Measurements on Cs2Th(NO3)6 (phase not stated) find a refractive index of 1.579 (at 589 nm, least principal value). When Cs2Th(NO3)6 in P21/c is calculated with r2SCAN shifted to the HSE06 gap, the refractive index at 589 nm in a direction 47° from the a axis is 1.65, the index of refraction at 589 nm for light polarized 17° from the c-axis is 1.65 and the index of refraction for b-polarized light (589 nm) is 1.70. When orthorhombic ordered W₀.₅Mo₀.₅ in Cmmm, orthorhombic is calculated with r²SCAN, the W 5d contribution to N(EF) in states per eV per W atom is 0.35 and the Mo 4d contribution to N(EF) in states per eV per Mo atom is 0.44. We ran r²SCAN on tetragonal BaCu₂Sn₂ in P4/nmm, tetragonal and found that its N(EF) is 0.44 per eV per atom. We ran r²SCAN on orthorhombic Pd₂Ga in Pnma, orthorhombic and found that its volumetric mass density is 10.71 g/cc, its ΔE vs. competing phases is -35 meV atom⁻¹, its cohesive energy of the solid is 4.32 eV atom⁻¹ and its DOS at the Fermi level is 0.40 per eV per atom.